DFT results

lutetium aluminum oxide LuAlO3 in #74
functional: DFT (r2SCAN)
b-axis electron effective mass: 0.59 m0
electron effective mass along a: 0.62 m0
electron effective mass along c: 1.1 m0

full-Heusler MnCo2Si, under biaxial strain of +3% in the (110) plane
functional: DFT (r2SCAN)
lowest optical phonon frequency at Γ (imaginary shown as negative): 244.8 cm^-1

Ti2InN in R-3m
functional: DFT (r2SCAN)
calculated band gap E_g: 0.00 eV
expt.: Ti2InN (Cr2AlC type, P63/mmc): band gap = 0 eV (a metal, no gap)

CsHgRuCl6 in P312
functional: hybrid DFT (HSE06)
maximum absolute local magnetic moment on Ru (atomic-sphere integration): 0.76 μB

strontium lutetium niobium oxide Sr2LuNbO6 in #14
functional: DFT (r2SCAN)
phonon contribution to the Helmholtz free energy (T = 50 K): 55 meV atom⁻¹
phonon contribution to the Helmholtz free energy (T = 100 K): 53 meV atom⁻¹
phonon contribution to the Helmholtz free energy (T = 200 K): 41 meV atom⁻¹
phonon contribution to the Helmholtz free energy (T = 298 K): 21 meV atom⁻¹
phonon contribution to the Helmholtz free energy (T = 600 K): -80 meV atom⁻¹
phonon contribution to the Helmholtz free energy (T = 1000 K): -271 meV atom⁻¹

TaCoNiGa in F-43m
functional: r2SCAN with spin–orbit coupling
Co orbital moment for magnetization along [1 −1 1]: 0.068 μB
Ni orbital moment for magnetization along [1 −1 1]: 0.023 μB
Co orbital moment for magnetization along [110]: 0.073 μB
Ni orbital moment for magnetization along [110]: 0.011 μB

C6H10CdCl4N2 in #14, electrons as charge carriers
functional: r2SCAN with spin–orbit coupling
thermopower at 300 K for a doping level of 1e+18 cm⁻³: -524 μV K⁻¹
thermopower at 300 K for a doping level of 1e+19 cm⁻³: -327 μV K⁻¹
thermopower at 300 K for a doping level of 1e+20 cm⁻³: -144 μV K⁻¹

manganese vanadium phosphide MnV3P2 in #107
functional: PBEsol+DMFT
largest screened d-shell local moment in the paramagnetic phase: 2.696 μB
max. d-shell μ_inst: 3.065 μB

lanthanum cobalt aluminum carbide La2Co2AlC in #71
functional: DFT (r2SCAN)
phonon contribution to the Helmholtz free energy (T = 50 K): 41 meV atom⁻¹
phonon contribution to the Helmholtz free energy (T = 100 K): 37 meV atom⁻¹
phonon contribution to the Helmholtz free energy (T = 200 K): 18 meV atom⁻¹
phonon contribution to the Helmholtz free energy (T = 298 K): -11 meV atom⁻¹
phonon contribution to the Helmholtz free energy (T = 600 K): -138 meV atom⁻¹
phonon contribution to the Helmholtz free energy (T = 1000 K): -366 meV atom⁻¹

cadmium indium bismuth telluride CdInBiTe in #160
functional: PET-OMat-S (machine-learned potential)
elastic stiffness coefficient c44: 12.03 GPa
ν (Hill average): 0.305
longitudinal sound velocity v_l (polycrystalline): 2.839 km/s
S-wave velocity of the polycrystalline material: 1.504 km/s
θ_D from the mean sound velocity: 148.1 K

KTbTe4 in P4/nbm
functional: hybrid DFT (HSE06)
frequency of the highest optical mode at Γ calculated with the HSE06 hybrid functional, neglecting LO–TO splitting: 187 cm^-1
absolute Raman efficiency of the dominant line above 50 cm⁻¹ at the HSE06 level: 28835.0 10⁻⁹ per cm and steradian
total Raman scattering efficiency above 50 cm⁻¹ (HSE06, LO modes excluded): 48180.6 10⁻⁹ per cm and steradian
area of the most intense Raman band as a percentage of the total spectral area (HSE06): 60 %
position of the strongest Raman peak (HSE06): 176 cm^-1

Zr3GeO8 in #121
functional: DD-RSH-CAM with spin-orbit coupling
calculated DD-RSH-CAM direct–fundamental gap difference E_g,dir − E_g: 0.20 eV

CdZnTe2(001) with a ScPd2Ga overlayer
functional: DFT (r2SCAN)
interface energy E_int: 0.16 J/m²

LaLuCu2O2Te2 in P4mm
functional: B1WC
calculated band gap E_g: 2.08 eV

Y2PdCuGa4 intermetallic in #38
functional: DFT (r2SCAN)
reflectance dip wavelength: 390 nm
R_min at the reflectivity dip: 47 %

Rb2HfO2(OH)2 in #12
functional: DFT (r2SCAN)
4p-projected electron count per Rb site in the occupied bands: 6.0
band center ε_4p − E_VBM of occupied Rb states: -9.72 eV
5d-projected electron count per Hf site in the occupied bands: 1.8
band center ε_5d − E_VBM of occupied Hf states: -2.51 eV
2p-projected electron count per O site in the occupied bands: 5.1
band center ε_2p − E_VBM of occupied O states: -1.94 eV